Computed values

crystal	space group	system	method	result	expt.
rhombohedral samarium oxyfluoride (SmOF)	-	-	r2SCAN, quasi-harmonic to first order, at constant pressure, with the electrons' part, if any	constant-pressure heat capacity Cp at 300 K computed with the r2SCAN functional 64.5 J/(mol K)	-
Sr₂Ag₂Sn₃	C2/m, no. 12	-	r2SCAN meta-GGA	energy above the ground-state hull 122 meV/atom; cohesive energy Ec 3.12 eV per atom; DOS at EF 0.48 per eV per atom; band-structure Sommerfeld coefficient γ_band 7.91 mJ/(mol K²); D_calc 6.47 g cm⁻³; formation energy per atom including spin-orbit coupling -0.392 eV per atom	-
GaBNP	Pmc21	-	DFT (PBEsol)	lowest optical-branch frequency at the BZ center (negative for an imaginary mode) 120.2 cm^-1; coefficient of linear expansion at 300 K averaged over the three principal axes 4.494 ×10⁻⁶ K⁻¹; mode-averaged Grüneisen parameter at T = 300 K 0.926; Cp at 300 K 68.16 J/(mol K); absolute entropy at 298.15 K 58.56 J/(mol K)	-
V₃MoO₆	R3, no. 146	-	r2SCAN+U	lattice vibrational entropy at 100 K 29 J/(mol K); lattice vibrational entropy at 200 K 100 J/(mol K); lattice vibrational entropy at 298 K 167 J/(mol K); lattice vibrational entropy at 600 K 317 J/(mol K); lattice vibrational entropy at 1000 K 439 J/(mol K)	-
AgFe(SeO₄)₂	C2/m, no. 12	-	r2SCAN+U	constant-volume heat capacity at 50 K 54 J/(mol K); constant-volume heat capacity at 100 K 112 J/(mol K); constant-volume heat capacity at 200 K 184 J/(mol K); constant-volume heat capacity at 298 K 223 J/(mol K); constant-volume heat capacity at 600 K 272 J/(mol K); constant-volume heat capacity at 1000 K 289 J/(mol K)	-
Ca3Au2Sn2	C2/m	-	r2SCAN meta-GGA	energy above the ground-state hull 40 meV/atom; cohesive energy Ec 3.57 eV per atom; DOS at EF 0.30 per eV per atom; band-structure Sommerfeld coefficient γ_band 4.97 mJ/(mol K²); D_calc 6.60 g cm⁻³; formation energy per atom including spin-orbit coupling -0.771 eV per atom	-
CrB-type manganese monoboride (MnB)	-	+1% biaxial strain in the (001) plane	PBEsol+DMFT	electronic specific heat coefficient 20.06 mJ/(mol K²)	unstrained MnB (Pnma): Sommerfeld coefficient = 5.48 mJ/(mol K²)
Al₈C₃N₄	R3̄m, no. 166	-	r2SCAN meta-GGA	heat capacity per unit mass at 300 K 0.796 J g⁻¹ K⁻¹; electronic specific heat Cel 2 J/(mol K)	-
Ag₂BiS₃	P1̄, no. 2	-	r2SCAN meta-GGA	energy above the ground-state hull 43 meV/atom; cohesive energy Ec 3.02 eV per atom; DOS at EF 0.41 per eV per atom; band-structure Sommerfeld coefficient γ_band 5.82 mJ/(mol K²); D_calc 6.78 g cm⁻³; formation energy per atom including spin-orbit coupling -0.156 eV per atom	-
NiMn₂Se₄	C2/m, no. 12	-	r2SCAN meta-GGA	energy above the ground-state hull 33 meV/atom; cohesive energy Ec 3.68 eV per atom; DOS at EF 0.32 per eV per atom; band-structure Sommerfeld coefficient γ_band 5.25 mJ/(mol K²); D_calc 6.04 g cm⁻³	-
Ru₂AlSi	Fm3̄m, no. 225	-	r2SCAN meta-GGA	energy above the ground-state hull 9 meV/atom; cohesive energy Ec 5.97 eV per atom; DOS at EF 0.40 per eV per atom; band-structure Sommerfeld coefficient γ_band 3.80 mJ/(mol K²); D_calc 8.45 g cm⁻³	-
barium pyrovanadate (Ba₂V₂O₇)	P1̄, no. 2	-	r2SCAN meta-GGA	constant-volume heat capacity at 50 K 55 J/(mol K); constant-volume heat capacity at 100 K 110 J/(mol K); constant-volume heat capacity at 200 K 175 J/(mol K); constant-volume heat capacity at 298 K 210 J/(mol K); constant-volume heat capacity at 600 K 252 J/(mol K); constant-volume heat capacity at 1000 K 265 J/(mol K)	-